First-principles data

With PBEsol, we obtain for Mg<sub>3</sub>HgTe<sub>4</sub> [#38] a lowest optical-branch frequency at the BZ center (negative for an imaginary mode) of 22.25 cm⁻¹.
Calculations on TaSr<sub>2</sub>NO<sub>3</sub> [#63] ((010)-plane biaxial strain: -2.4%) with PBEsol yield a lowest optical-branch frequency at the BZ center (negative for an imaginary mode) of -67.05 cm⁻¹.
With SevenNet-l3i5 (machine-learned potential), we obtain for Sn<sub>7</sub>C [#25] (uniaxially strained by +1.5% along [001], zero transverse strain) a lowest optical-branch frequency at the BZ center (negative for an imaginary mode) of 30.38 cm⁻¹.
Calculations on Cs<sub>5</sub>F<sub>4</sub>Cl [#12] (sheared by +3.38% between the [100] and [010] axes) with r²SCAN yield a lowest optical-branch frequency at the BZ center (negative for an imaginary mode) of 32.85 cm⁻¹, a mean clamped-ion dielectric constant of 2.310 and a directionally averaged long-wavelength refractive index of 1.520.
Calculations on AuPtLa<sub>2</sub> [#38] with PBEsol yield a lowest optical-branch frequency at the BZ center (negative for an imaginary mode) of 55.71 cm⁻¹, an electron-phonon coupling constant λ of 0.520 and an electron mean free path at 300 K of 4.784 nm.
Calculations on Cr<sub>2</sub>Ta<sub>3</sub> [#139] with SevenNet-l3i5 (machine-learned potential) yield a lowest optical-branch frequency at the BZ center (negative for an imaginary mode) of 60.24 cm⁻¹.
Calculations on HgAg<sub>2</sub>GeS<sub>2</sub>Te<sub>2</sub> [#5] (-3% [010] uniaxial strain) with r²SCAN yield a lowest optical-branch frequency at the BZ center (negative for an imaginary mode) of 23.41 cm⁻¹.
With MACE-MPA-0 (machine-learned potential), we obtain for Mo<sub>2</sub>Ti<sub>3</sub> [#166] ((0001)-plane biaxial strain: -1%) a lowest optical-branch frequency at the BZ center (negative for an imaginary mode) of 167.2 cm⁻¹.
With PET-MAD-S 1.6 (machine-learned potential), we obtain for Be<sub>4</sub>PbSSe<sub>4</sub> [#119] a lowest optical-branch frequency at the BZ center (negative for an imaginary mode) of 26.72 cm⁻¹.
With LDA, we obtain for KRb4H5 [#166] a lowest optical-branch frequency at the BZ center (negative for an imaginary mode) of 38.16 cm⁻¹.
With PET-OMat-S (machine-learned potential), we obtain for Ga<sub>5</sub>PtZr [#123] a lowest optical-branch frequency at the BZ center (negative for an imaginary mode) of 68.60 cm⁻¹.
Calculations on LuNbS4 [#13] with r²SCAN yield a lowest optical-branch frequency at the BZ center (negative for an imaginary mode) of 67.30 cm⁻¹.
Calculations on Ga<sub>4</sub>InAs<sub>4</sub>Sb [#160] with PET-OMAD-S (machine-learned potential) yield a lowest optical-branch frequency at the BZ center (negative for an imaginary mode) of 28.97 cm⁻¹.
With r2SCAN+rVV10, we obtain for Bi4Te4SeS [P2/m] a lowest optical-branch frequency at the BZ center (negative for an imaginary mode) of 35.86 cm⁻¹.
With r²SCAN, we obtain for TiKF<sub>5</sub> [#71] (at the lattice parameters of KZrF<sub>5</sub>) a lowest optical-branch frequency at the BZ center (negative for an imaginary mode) of -259.4 cm⁻¹, a mean clamped-ion dielectric constant of 1.932 and a directionally averaged long-wavelength refractive index of 1.390.
With LDA, we obtain for Al<sub>2</sub>GaP<sub>2</sub>N [#44] a lowest optical-branch frequency at the BZ center (negative for an imaginary mode) of 108.4 cm⁻¹.
Calculations on ZrCdAg<sub>2</sub>SSe<sub>3</sub> [#38] with MACE-MPA-0 (machine-learned potential) yield a lowest optical-branch frequency at the BZ center (negative for an imaginary mode) of 12.42 cm⁻¹.
Calculations on Ga<sub>4</sub>ZnSr [#191] with HSE06 yield a lowest optical-branch frequency at the BZ center (negative for an imaginary mode) of 40.88 cm⁻¹.
Calculations on Cd<sub>5</sub>S<sub>4</sub>Se [#160] (at 2 GPa) with Stillinger-Weber (force field) yield a lowest optical-branch frequency at the BZ center (negative for an imaginary mode) of 50.13 cm⁻¹.
With HSE06, we obtain for TlK<sub>2</sub>Cl<sub>3</sub> [#71] ((100)-plane biaxial strain: +0.5%) a lowest optical-branch frequency at the BZ center (negative for an imaginary mode) of 41.44 cm⁻¹.
With MACE-MPA-0 (machine-learned potential), we obtain for CdZn<sub>5</sub>S<sub>2</sub>Se<sub>4</sub> [#1] a lowest optical-branch frequency at the BZ center (negative for an imaginary mode) of 52.30 cm⁻¹.
With PBEsol, we obtain for Ga<sub>2</sub>AsSb [#129] a lowest optical-branch frequency at the BZ center (negative for an imaginary mode) of 39.92 cm⁻¹.
Calculations on Sn<sub>5</sub>S<sub>2</sub>Te<sub>3</sub> [#8] with PBEsol yield a lowest optical-branch frequency at the BZ center (negative for an imaginary mode) of 12.55 cm⁻¹.
Calculations on ilmenite-type ZnTiO3 [R-3] with r²SCAN yield a lowest optical-branch frequency at the BZ center (negative for an imaginary mode) of 138.0 cm⁻¹, a mean clamped-ion dielectric constant of 5.316, a directionally averaged long-wavelength refractive index of 2.306 and an optical birefringence (extraordinary minus ordinary) of -0.226.
With r2SCAN+D4, we obtain for Rb<sub>2</sub>SCl<sub>6</sub> [#225] a lowest optical-branch frequency at the BZ center (negative for an imaginary mode) of 57.74 cm⁻¹, a mean clamped-ion dielectric constant of 3.545, a directionally averaged long-wavelength refractive index of 1.883 and an optical birefringence (extraordinary minus ordinary) of 0.000.
Calculations on Bi<sub>2</sub>Mg<sub>6</sub>N [#225] with PBEsol yield a lowest optical-branch frequency at the BZ center (negative for an imaginary mode) of 69.71 cm⁻¹.
Calculations on NiGeO<sub>3</sub> [#148] with HSEsol yield a lowest optical-branch frequency at the BZ center (negative for an imaginary mode) of 187.2 cm⁻¹.
Calculations on BiNaSSe [#160] with PET-MAD-S 1.6 (machine-learned potential) yield a lowest optical-branch frequency at the BZ center (negative for an imaginary mode) of 72.78 cm⁻¹.
With r²SCAN, we obtain for AgYS<sub>2</sub> [#164] a lowest optical-branch frequency at the BZ center (negative for an imaginary mode) of 16.99 cm⁻¹, a mean clamped-ion dielectric constant of 7.369 and a directionally averaged long-wavelength refractive index of 2.715.
With PBEsol, we obtain for Ir<sub>2</sub>TiCaGe [#119] a lowest optical-branch frequency at the BZ center (negative for an imaginary mode) of 114.7 cm⁻¹.
Calculations on Pd5Mn2Sb [I4/mmm] with PBEsol (remark: not the ground state) yield a lowest optical-branch frequency at the BZ center (negative for an imaginary mode) of 93.21 cm⁻¹.
With PET-OMat-S (machine-learned potential), we obtain for B<sub>7</sub>AlN<sub>4</sub>P<sub>4</sub> [#156] a lowest optical-branch frequency at the BZ center (negative for an imaginary mode) of 66.15 cm⁻¹.